Computed values

GFN1-xTB (tight binding) run on ordered Si0.5Sn0.5 in Pm-3m finished: unit cell volume (2 atoms) = 34.39 Å³
DFT (r2SCAN) run on Ni7Ta3Te2 in P-4m2 finished: cell volume (12 atoms) = 196.4 Å³
PET-OMat-S (machine-learned potential) run on Al2NiRu4Ge3 in Cm finished: cell volume V (Z = 2) = 270.2 Å³
DFT (PBEsol) run on Ni2W in Cmcm finished: unit-cell volume = 143.9 Å³, number of formula units Z = 4, volume per atom = 11.99 Å³
DFT (r2SCAN) run on IrBiTe in P213 finished: unit cell volume = 283.5 Å³, number of atoms in the cell = 12
PET-OMAD-S (machine-learned potential) run on In2B4As3N3 in P3m1 finished: volume of the conventional unit cell (Z = 1) = 147.9 Å³
r²SCANh run on Sr24Ge7O40C in I-4m2 finished: conventional cell volume = 2085 Å³, number of formula units Z = 2
DFT (r2SCAN) run on MgZrAl in P-62m finished: volume of the unit cell (9 atoms) = 178.9 Å³
HSE12s run on RhBa3O6 in C2/m (remark: not the ground state) finished: cell volume V (Z = 2) = 326.9 Å³
r²SCAN+D3(BJ) run on KCuC2 in P4/mmm finished: unit cell volume (Z = 1) = 86.82 Å³
PET-MAD-S 1.6 (machine-learned potential) run on TiNbCN in I-4m2 finished: conventional cell volume (16 atoms) = 167.5 Å³
PET-OMat-S (machine-learned potential) run on SrMnO3 in P63/mmc finished: unit cell volume = 130.0 Å³, number of atoms in the cell = 10, volume per atom = 13.00 Å³
DFT (r2SCAN) run on sodium pyrosilicate in P1 finished: unit-cell volume (15 atoms) = 191.8 Å³, volume per atom = 12.79 Å³
DFT (r2SCAN) run on cristobalite-type germanium dioxide in P4_12_12 finished: conventional cell volume (Z = 4) = 176.6 Å³
DFT (r2SCAN) run on Cs2TeCl2Br4 in I4/mmm finished: unit cell volume = 648.8 Å³, number of atoms in the cell = 18, volume per atom = 36.04 Å³
DFT (r2SCAN) run on TlRbTe2 in I-4m2 finished: conventional cell volume = 317.7 Å³, number of formula units Z = 2